Computed values

PW91+U gives LaTiO2Te [P4/mmm] (remark: another spin order may be lower) a magnetic moment of 0.61 μB per formula unit. HSE06 predicts that Ge<sub>3</sub>ReO<sub>8</sub> [Pmn2<sub>1</sub>] has a magnetic moment of 0.00 μB per formula unit. r2SCAN gives K<sub>3</sub>Zn<sub>2</sub>PdF<sub>9</sub> [P-3m1] a magnetic moment of 0.00 μB per formula unit. r2SCAN gives Sb<sub>3</sub>O<sub>3</sub>(BO<sub>3</sub>) [P6<sub>3</sub>/m] a magnetic moment of 0.00 μB per formula unit. r²SCANh gives Na<sub>4</sub>TiO<sub>4</sub> [P-1] a magnetic moment of 0.00 μB per formula unit. r2SCAN predicts that U<sub>2</sub>Cu<sub>4</sub>As<sub>5</sub> [I4/mmm] (remark: other calculations of this phase find no net moment) has a magnetic moment of 4.28 μB per formula unit. r²SCAN+rVV10 gives RbGeBr<sub>3</sub> [I4/mcm] a magnetic moment of 0.00 μB per formula unit. r²SCAN+D4 predicts that Zn2NCl [I-42d] has a magnetic moment of 0.00 μB per formula unit.